{"formula": "Pt2InS3", "sg": "P-3m1", "xc": "HSE", "conventional cell volume [Å³]": 250.1, "number of formula units Z": 2, "volume per atom [Å³]": 20.84}
{"formula": "Ga1 In1 Ni1 O4", "sg": "Imma", "xc": "r2SCAN+U", "volume of the conventional unit cell (Z = 4) [Å³]": 314.2, "volume per atom [Å³]": 11.22}
{"formula": "Cl2 I1 La1", "sg": "P21/m", "xc": "r²SCAN", "cell volume [Å³]": 243.5, "number of atoms in the cell": 8}
{"formula": "15R-ZnS", "xc": "GGA-PBEsol", "conventional cell volume (hexagonal axes) [Å³]": 575.5, "number of atoms in the cell": 30}
{"formula": "Ni", "xc": "RPBE", "unit cell volume [Å³]": 45.14, "number of atoms in the cell": 4, "volume per atom [Å³]": 11.29}
{"formula": "Mo", "sg": "I4/mmm", "xc": "MACE-MPA-0 (machine-learned potential)", "cell volume V (2 atoms) [Å³]": 31.91}
{"formula": "Al3 As4 Ga3 P2", "sg": "Cm", "xc": "PET-OMAD-S+D3(BJ) (machine-learned potential)", "volume of the unit cell (24 atoms) [Å³]": 511.3}
{"formula": "Ag4 Sn1 Zn5", "sg": "Immm", "xc": "r²SCAN", "unit cell volume [Å³]": 343.8, "number of formula units Z": 2}